Computed values

| compound | space group | system | functional | result | experiment |
|---|---|---|---|---|---|
| BrCl3Sn | Pmn21 | - | rVV10 | softest optical mode frequency at q = 0 (negative if unstable) 25.56 1/cm | - |
| Al4BP5 | R3m | - | SevenNet-0 (machine-learned potential) | softest optical mode frequency at q = 0 (negative if unstable) 69.44 1/cm | - |
| AlCuY2 | Fm-3m | - | LDA | softest optical mode frequency at q = 0 (negative if unstable) 59.81 1/cm | - |
| CaHgAs | C2/m | - | PBEsol | softest optical mode frequency at q = 0 (negative if unstable) 47.82 1/cm | - |
| Mg2PdPtSi4Sr2 | C222 | biaxially strained by +2.25% in the (100) plane, cell otherwise fixed | PBEsol | softest optical mode frequency at q = 0 (negative if unstable) 74.55 1/cm | - |
| AlGaIn2S4 | P1 | - | r2SCAN | softest optical mode frequency at q = 0 (negative if unstable) 34.74 1/cm; ε_∞ (isotropic average) 7.753; direction-averaged n(0) 2.784 | - |
| Mg2Si2Y | P4/mmm | -1.6% biaxial strain parallel to (001) | r2SCAN | softest optical mode frequency at q = 0 (negative if unstable) 157.0 1/cm | - |
| BeO | I4/m | - | PBEsol | softest optical mode frequency at q = 0 (negative if unstable) 239.4 1/cm; average κ_L at room temperature 111.7 W/mK; in-plane (⊥ c) lattice thermal conductivity at room temperature 95.03 W/mK; lattice thermal conductivity parallel to c (300 K) 145.0 W/mK; average κ_L at room temperature (isotopically pure) 112.1 W/mK | BeO (P63mc): thermal conductivity = 2.1 W/(cm K) (ceramic, 98% BeO), thermal conductivity = 2.2 W/(cm K) (ceramic, 99.5% BeO); BeO (bromellite, P63mc): thermal conductivity = 370 W/(m K) (in the basal plane) |
| Ge3Si | Pmma | +3% biaxial strain in the (010) plane, other dimensions held | Tersoff (force field) | softest optical mode frequency at q = 0 (negative if unstable) 98.82 1/cm | - |
| Pd7In | I4/mmm | - | HSE06 | softest optical mode frequency at q = 0 (negative if unstable) 91.40 1/cm | - |
| CaSe2Y | P4/mmm | - | LDA | softest optical mode frequency at q = 0 (negative if unstable) 88.13 1/cm | - |
| Cu2BrI | P42cm | - | PBEsol+D3(BJ) | softest optical mode frequency at q = 0 (negative if unstable) -58.39 1/cm | - |